DFT results

According to r2SCAN+rVV10, (NH4)2SrFe(CN)6·2H2O (space group C2/c, No. 15) has a N 2p electron count per atom (filled states) of 3.9, an occupied N 2p band center relative to the valence band maximum of -4.69 eV, a H 1s electron count per atom (filled states) of 0.4 and an occupied H 1s band center relative to the valence band maximum of -8.53 eV. According to r2SCAN, Hf4RhIr2 (space group R-3m, No. 166) has a Hf 5d electron count per atom (filled states) of 2.9, a hafnium 5d band centre (filled states only, Fermi level at zero) of -3.20 eV, a Rh 4d electron count per atom (filled states) of 8.3, a rhodium 4d band centre (filled states only, Fermi level at zero) of -3.53 eV, an Ir 5d electron count per atom (filled states) of 7.9 and an iridium 5d band centre (filled states only, Fermi level at zero) of -4.00 eV. At the r2SCAN level, Y2AgS (space group Cmcm) shows an Y 4d electron count per atom (filled states) of 2.1, an yttrium 4d band centre (filled states only, Fermi level at zero) of -2.69 eV, an Ag 4d electron count per atom (filled states) of 9.7, a silver 4d band centre (filled states only, Fermi level at zero) of -5.52 eV, a S 3p electron count per atom (filled states) of 4.7 and a sulfur 3p band centre (filled states only, Fermi level at zero) of -5.26 eV. According to r2SCAN, Ba2PtO4 (space group I4/mmm, No. 139) has a Ba 5p electron count per atom (filled states) of 5.9, a barium 5p band centre (filled states only, Fermi level at zero) of -11.41 eV, a Pt 5d electron count per atom (filled states) of 7.6, a platinum 5d band centre (filled states only, Fermi level at zero) of -3.94 eV, an O 2p electron count per atom (filled states) of 5.2 and an oxygen 2p band centre (filled states only, Fermi level at zero) of -2.76 eV.